| Formula | Space group | Case | Method | Remark | Result |
|---|---|---|---|---|---|
| B2 Be3 Co3 Si1(20-21) slab | P-62m | ISPIN = 1 | GGA-PBEsol | - | E_surf 1.8 J m-2 |
| BaDy2MnO5 | Pnma | - | r²SCAN+U | - | barium electric field gradient (V_zz) 10.7 ×10²¹ V/m²; Ba quadrupolar asymmetry parameter η_Q 0.20; magnitude of C_Q(Ba) 61.2 MHz; highest Ba NQR frequency 30.8 MHz; manganese electric field gradient (V_zz) 5.42 ×10²¹ V/m²; Mn quadrupolar asymmetry parameter η_Q 0.09 |
| ScIn3 on a ZnO(0001) substrate | - | - | r²SCAN with HSE06 band edges | this method failed its lab check | electron Schottky barrier -0.15 eV; hole Schottky barrier 2.65 eV |
| C11H12O5 | P1 | - | r²SCAN+rVV10 | - | mean Bader charge on carbon atoms 0.38 e; mean Bader charge on hydrogen atoms 0.16 e; mean Bader charge on oxygen atoms -1.23 e |
| BaIrSiO6 | P312 | - | SevenNet-l3i5 (machine-learned potential) | - | elastic tensor component C44 36.45 GPa; Hill-averaged Poisson ratio 0.320; polycrystalline P-wave velocity 5.173 km/s; transverse sound velocity v_t of the polycrystalline aggregate 2.661 km/s; elastic Debye temperature θ_D 366.6 K |
| PdAu4 intermetallic | C2/m | - | r²SCAN | elastically unstable | elastic constant C44 20.9 GPa; elastic constant C55 38.1 GPa; elastic constant C66 29.2 GPa; elastic constant C15 5.7 GPa; elastic constant C25 -35.2 GPa; elastic constant C35 0.1 GPa |
| pyrite-type RuS2(110) slab | Pa-3 | t_film = 3.9 Å | GGA-PBEsol | - | avg. NN distance r_NN 2.172 Å; geometric slab thickness excluding atomic radii 4.180 Å; shortest interatomic distance 2.157 Å |
| indium sulfide (In4S3) | C2/m | temperature: 900, bands: hse06, carriers: holes, doping: 19 | phonons at Γ and the response to a field (r²SCAN) | - | static relative permittivity supplied to AMSET 15.6; effective polar phonon energy 15 meV |